Pt2RhAl [P4/mmm] by r²SCAN → near-Fermi-level density of states (DOS, window half-width ≈ 0.2 eV) 0.629 states/eV per atom, Fermi velocity averaged over the Fermi surface 5.215 10⁵ m/s